Computed values

HfTi2VN4 [Cm]
functional: MACE-MPA-0 (machine-learned potential)
ΘD (elastic): 624.6 K

Sr3LaMnCrO8 [Amm2]
functional: r2SCAN
Curie transition temperature: 171 K
mean-field estimate of the ordering temperature: 416 K
Weiss temperature: -440 K

zinc-blende CdS, substitutional Co impurity at the Cd site (Co_Cd)
functional: r2SCAN with HSE06 band edges
unpaired-spin count for q = +1: 4
unpaired-spin count for q = 0: 3

Sr7MgMn4Sb4O24 [P1]
functional: r2SCAN
elastic shear modulus: 76 GPa
Young's modulus E: 193 GPa

MgZrCu2 [Fm-3m]
functional: r2SCAN
λ at the reflectance dip: 580 nm
reflectance at the dip: 43 %

Co8N [Fm-3m]
functional: r2SCAN
B0: 221 GPa

CdZn3Se3Te [Imm2]
functional: HSE06
volume per atom: 26.0 Å3/atom

Cs2NaCdF6 [Fm-3m], +2.4% biaxial strain parallel to (001)
functional: HSE06
lowest optical phonon frequency at Γ (imaginary shown as negative): 63.93 1/cm

C15 LaAl2, dilute Mo impurity
functional: r2SCAN
remark: it replaces Al; with a chemical potential of -0.69 eV for the replaced atom
solution energy E_sol (elemental solute reference): 0.73 eV

YTlSn [I4_1/amd]
functional: r2SCAN+rVV10
elastic shear modulus: 30 GPa
Young's modulus E: 78 GPa

Mg6NiO8 [Fm-3m]
functional: r2SCAN+U
B0: 155 GPa

LiMnF4·H2O [Pnma]
functional: r2SCAN+U
average on-site force constant of Li: 51 N/m
average on-site force constant of Mn: 419 N/m
average on-site force constant of O: 600 N/m
average on-site force constant of H: 288 N/m
average on-site force constant of F: 123 N/m

Nb3Cr3C [Fd-3m]
functional: HSE06
remark: doubtful: the average over energy may be far from the value at the Fermi level itself, and can even change the other way
mean density of states in a window of roughly ±0.4 eV centred on EF: 0.342 states/eV per atom

Zn3In2Se6 [R3], N on Se's site, site 3a at 0 0 0.3, in the growth that favours it most
functional: r2SCAN+rVV10 with HSE06 band edges
remark: further charges may be stable
formation energy (EF = Eg/2): 2.54 eV

Ta5Si [Cmmm]
functional: r2SCAN
free-carrier plasma frequency: 3.74 eV
square root of the mean-square Fermi velocity: 4.20 ×10⁵ m/s
ρλ: 15.6 ×10⁻¹⁶ Ω m²
smallest principal plasma frequency: 3.20 eV
ωp,max: 4.17 eV
product of resistivity and electron mean free path along the most favourable axis: 12.9 ×10⁻¹⁶ Ω m²

Ni7ZnAs2 [I4/mmm]
functional: r2SCAN
volume per atom: 12.3 Å3/atom

LiOsCl6 [C2/m], neutral H interstitial (H_i), 32-atom simulation cell, with respect to the elemental phases
functional: r2SCAN
remark: doubtful: it includes the strain energy of another functional's geometry
defect formation enthalpy ΔHf: -0.13 eV

SrPd4Ga2 [P4_2/mnm]
functional: r2SCAN
interband ε2 averaged over 800–2500 nm: 33

Zr2W3Al [R-3m]
functional: r2SCAN
mean density of states in a window of roughly ±0.2 eV centred on EF: 0.928 states/eV per atom
direction-averaged Drude plasma frequency: 4.825 eV
ab-plane unscreened plasma frequency: 5.056 eV
c-axis Drude plasma frequency: 4.325 eV
product of resistivity and electron mean free path, averaged over directions: 9.393 10⁻¹⁶ Ω m²
ρλ figure of merit for basal-plane transport: 8.665 10⁻¹⁶ Ω m²

Y0.375Sc0.625VO4 [I4_1/amd], randomly substituted solid solution
functional: HSE06
energy gap Eg from the VBM to the CB valley at k ≈ (0, 0, 0.19): 4.41 eV

a-BeO/SiGe heterojunction
functional: dielectric-dependent PBE0
remark: a learned potential made the glass; this method failed its lab check
theoretical band-gap energy of the gate insulator: 8.335 eV

MgCdGe2Bi2As2 [C2]
functional: optB88-vdW
remark: doubtful: it includes the strain energy of another functional's geometry
formation energy from the elements: 0.00 eV per atom

NiP2O6 [C2/c]
functional: r2SCAN+U and HSE06
frequency ω of the strongest infrared-active mode: 888 1/cm
intensity of the strongest IR band: 1520 km/mol
total infrared intensity: 6827 km/mol
highest polar longitudinal optical phonon frequency: 1352 1/cm

Ba2BiPdO6 [C2/m]
functional: r2SCAN shifted to the HSE06 gap
refractive index n along [010] at λ = 589 nm: 2.12
principal refractive index at 589 nm (12° from a): 2.14
589 nm refractive index for polarization 32° off the c-axis: 3.45